{"compound": "C4H4O2", "space_group": "P21", "method": "r²SCAN+rVV10", "me* (DOS) [m0]": 2.0, "NC (300 K) [per cm³]": 7.2e+19, "energy separation to the next conduction band [eV]": 0.25, "hole mass [m0]": 3.6, "density-of-states mass md* for holes [m0]": 7.0, "effective density of states for holes at T = 300 K [per cm³]": 4.7e+20}
{"compound": "orthorhombic LaCuO3", "space_group": "Ama2, orthorhombic", "method": "r2SCAN meta-GGA", "me* (DOS) [m0]": 6.3, "NC (300 K) [per cm³]": 3.9e+20, "energy separation to the next conduction band [eV]": 0.00, "hole mass [m0]": 5.9, "density-of-states mass md* for holes [m0]": 8.1, "effective density of states for holes at T = 300 K [per cm³]": 5.8e+20}
{"compound": "spinel-type HgAl2Se4", "method": "r2SCAN meta-GGA", "me* (DOS) [m0]": 0.072, "NC (300 K) [per cm³]": 4.8e+17, "energy separation to the next conduction band [eV]": 0.37, "hole mass [m0]": 0.57, "density-of-states mass md* for holes [m0]": 4.8, "effective density of states for holes at T = 300 K [per cm³]": 2.6e+20}
{"compound": "tetragonal TiTa2O6", "space_group": "P42/mnm, tetragonal", "method": "r²SCAN+U", "me* (DOS) [m0]": 4.1, "NC (300 K) [per cm³]": 2e+20, "energy separation to the next conduction band of the same spin [eV]": 0.15, "hole mass [m0]": 8.0, "density-of-states mass md* for holes [m0]": 12, "effective density of states for holes at T = 300 K [per cm³]": 1e+21}
{"compound": "monoclinic YAg3Sc2Te6", "space_group": "C2/m, monoclinic", "method": "r²SCAN+rVV10", "me* (DOS) [m0]": 1.4, "NC (300 K) [per cm³]": 4.3e+19, "energy separation to the next conduction band [eV]": 0.24, "hole mass [m0]": 0.28, "density-of-states mass md* for holes [m0]": 0.50, "effective density of states for holes at T = 300 K [per cm³]": 9e+18}
{"compound": "monoclinic In6S7", "space_group": "P21/m, monoclinic", "method": "r2SCAN meta-GGA", "me* (DOS) [m0]": 0.48, "NC (300 K) [per cm³]": 8.4e+18, "energy separation to the next conduction band [eV]": 0.25, "hole mass [m0]": 0.50, "density-of-states mass md* for holes [m0]": 0.52, "effective density of states for holes at T = 300 K [per cm³]": 9.4e+18}
{"compound": "tetragonal LiTl2AgS4", "space_group": "I-4, tetragonal", "method": "r²SCAN+rVV10", "me* (DOS) [m0]": 0.15, "NC (300 K) [per cm³]": 1.4e+18, "energy separation to the next conduction band [eV]": 1.84, "hole mass [m0]": 0.99, "density-of-states mass md* for holes [m0]": 2.2, "effective density of states for holes at T = 300 K [per cm³]": 8.4e+19}
{"compound": "triclinic CdCrO3", "space_group": "P-1, triclinic", "method": "r²SCAN+U", "me* (DOS) [m0]": 3.9, "NC (300 K) [per cm³]": 1.9e+20, "energy separation to the next conduction band of the same spin [eV]": 0.14, "spin splitting between the conduction band edges [eV]": 1.55, "hole mass [m0]": 2.0, "density-of-states mass md* for holes [m0]": 1.5}
{"compound": "triclinic Ce2Ge3O9", "space_group": "P-1, triclinic", "method": "r²SCAN+U", "me* (DOS) [m0]": 0.36, "NC (300 K) [per cm³]": 5.4e+18, "energy separation to the next conduction band of the same spin [eV]": 0.35, "spin splitting between the conduction band edges [eV]": 0.06, "density-of-states mass md* for holes [m0]": 24, "effective density of states for holes at T = 300 K [per cm³]": 3e+21}
{"compound": "trigonal K2Mg2Ge2O7", "space_group": "P-31m, trigonal", "method": "r2SCAN meta-GGA", "me* (DOS) [m0]": 0.42, "NC (300 K) [per cm³]": 6.8e+18, "energy separation to the next conduction band [eV]": 2.50, "hole mass [m0]": 3.4, "density-of-states mass md* for holes [m0]": 6.1, "effective density of states for holes at T = 300 K [per cm³]": 3.8e+20}
{"compound": "cubic CaSc2O4", "space_group": "Fd-3m, cubic", "method": "r2SCAN meta-GGA", "me* (DOS) [m0]": 1.5, "NC (300 K) [per cm³]": 4.5e+19, "energy separation to the next conduction band [eV]": 0.00, "hole mass [m0]": 1.9, "density-of-states mass md* for holes [m0]": 7.6, "effective density of states for holes at T = 300 K [per cm³]": 5.3e+20}
{"compound": "monoclinic BaNd2Mo4O16", "space_group": "C2/c, monoclinic", "method": "r2SCAN meta-GGA", "me* (DOS) [m0]": 15, "NC (300 K) [per cm³]": 1.5e+21, "energy separation to the next conduction band [eV]": 0.00, "hole mass [m0]": 6.0, "density-of-states mass md* for holes [m0]": 7.3, "effective density of states for holes at T = 300 K [per cm³]": 4.9e+20}
{"compound": "triclinic C2H6PONSCl2", "space_group": "P-1, triclinic", "method": "r²SCAN+rVV10", "me* (DOS) [m0]": 2.3, "NC (300 K) [per cm³]": 8.9e+19, "energy separation to the next conduction band [eV]": 0.14, "hole mass [m0]": 4.3, "density-of-states mass md* for holes [m0]": 6.6, "effective density of states for holes at T = 300 K [per cm³]": 4.3e+20}
{"compound": "monoclinic ScCrF5", "space_group": "P21/c, monoclinic", "method": "r²SCAN+U", "me* (DOS) [m0]": 2.7, "NC (300 K) [per cm³]": 1.1e+20, "energy separation to the next conduction band of the same spin [eV]": 0.00, "spin splitting between the conduction band edges [eV]": 0.40, "hole mass [m0]": 26, "density-of-states mass md* for holes [m0]": 11}
{"compound": "MgSO4·4H2O", "space_group": "P21/c", "method": "r²SCAN+rVV10", "me* (DOS) [m0]": 0.51, "NC (300 K) [per cm³]": 9.3e+18, "energy separation to the next conduction band [eV]": 0.75, "hole mass [m0]": 22, "density-of-states mass md* for holes [m0]": 15, "effective density of states for holes at T = 300 K [per cm³]": 1.5e+21}
{"compound": "cubic Ba4GeP4", "space_group": "P-43n, cubic", "method": "r²SCAN+rVV10", "me* (DOS) [m0]": 3.8, "NC (300 K) [per cm³]": 1.8e+20, "energy separation to the next conduction band [eV]": 0.00, "hole mass [m0]": 1.2, "density-of-states mass md* for holes [m0]": 6.6, "effective density of states for holes at T = 300 K [per cm³]": 4.3e+20}